| Crystal | Symmetry | Theory | Remark | Result |
|---|---|---|---|---|
| SiGe | No. 194 | SCAN | - | volume of the conventional unit cell (4 atoms) 70.96 Å³ |
| Nb2Co4Pt3 | No. 164 | DFT (LDA) | doubtful | cell volume (Z = 1) 117.4 Å³ |
| Cu2SnO3 | No. 44 | DFT-r2SCAN | - | cell volume (Z = 2) 155.6 Å³ |
| SOCl2 | P21/c | r2SCAN+D4 | - | unit cell volume 379.2 Å³; number of atoms in the cell 16 |